Calculated properties

[DFT-PBEsol] rhombohedral TlAsS₂ (R-3m): volume of the unit cell (hexagonal axes, 12 atoms) = 263.3 Å³, volume per atom = 21.94 Å³
[PET-OMat-S (machine-learned potential)] TiVO4 (I41md): volume of the unit cell = 252.1 Å³, number of atoms in the cell = 24
[rigid-ion Morse (force field)] monoclinic Si₂GeO₆ (C2): volume of the unit cell = 247.4 Å³, number of formula units Z = 2
[DFT-PBEsol] tetragonal intermetallic BaZn₃ (P4/mmm): volume of the unit cell (Z = 1) = 86.20 Å³, volume per atom = 21.55 Å³
[AM05] orthorhombic SiPbN₂F₂ (Cmmm): volume of the unit cell = 145.4 Å³, number of atoms in the cell = 12
[DFT-PBEsol] B4NPSb2 (R3m): volume of the unit cell (hexagonal axes) = 324.1 Å³, number of formula units Z = 3, volume per atom = 13.50 Å³
[r2SCAN+rVV10] orthorhombic AgGe₂SbTe₄ (Cmmm): volume of the unit cell = 432.2 Å³, number of atoms in the cell = 16
[SevenNet-l3i5 (machine-learned potential)] BaAgN2 (P4/mmm): volume of the unit cell (Z = 1) = 74.36 Å³
[r2SCAN+rVV10] monoclinic intermetallic Pb₅Bi₄ (P2₁/m): volume of the unit cell (Z = 2) = 584.1 Å³
[MACE-MPA-0 (machine-learned potential)] orthorhombic tantalum germanide (TaGe₂) (Pnma): volume of the unit cell (Z = 4) = 202.8 Å³
[DFT-HSE06] orthorhombic sodium lithium copper bromide (NaLiCu₂Br₄) (I222): volume of the unit cell = 456.8 Å³, number of formula units Z = 2
[DFT-r2SCAN] orthorhombic TlBa₂LaCu₂O₇ (Pmm2): volume of the unit cell = 194.3 Å³, number of atoms in the cell = 13
[r2SCAN+D3(BJ)] orthorhombic tantalum selenide (TaSe₂) (Cmcm): volume of the unit cell (Z = 4) = 267.3 Å³, volume per atom = 22.28 Å³
[r2SCAN+rVV10] orthorhombic Zn₂SbN₃ (Imm2): volume of the unit cell = 153.2 Å³, number of formula units Z = 2
[r2SCAN+U] monoclinic VPO₄·H₂O (C2/c): volume of the unit cell (36 atoms) = 350.3 Å³
[DFT-PBEsol] tetragonal PbTiO₂S (P4/mmm): volume of the unit cell (5 atoms) = 75.50 Å³
[MACE-MPA-0 (machine-learned potential)] rhombohedral intermetallic TiIn (R-3m): volume of the unit cell (hexagonal axes, 6 atoms) = 119.3 Å³
[r2SCAN+U] monoclinic cobalt fluoride (Co₃F₁₀) (P2₁): volume of the unit cell = 317.7 Å³, number of formula units Z = 2
[r2SCAN+U] rhombohedral manganese chromium osmium oxide (Mn₂CrOsO₆) (R3): volume of the unit cell (hexagonal axes) = 327.3 Å³, number of atoms in the cell = 30, volume per atom = 10.91 Å³
[EAM (force field)] tetragonal intermetallic FePd₂Cu (I4/mmm): volume of the unit cell = 107.3 Å³, number of formula units Z = 2, volume per atom = 13.41 Å³
[DFT-r2SCAN] KBPO4F (Cc): volume of the unit cell = 422.4 Å³, number of atoms in the cell = 32
[DFT-r2SCAN] orthorhombic cesium hafnium sulfide (Cs₂HfS₃) (Cmcm): volume of the unit cell = 808.6 Å³, number of atoms in the cell = 24, volume per atom = 33.69 Å³
[DFT-PBEsol] rhombohedral iron aluminum oxide (FeAlO₃) (R32): volume of the unit cell (hexagonal axes) = 275.1 Å³, number of formula units Z = 6
[DFT-r2SCAN] Ta4Pt5Zn (P4/mmm): volume of the unit cell (10 atoms) = 157.4 Å³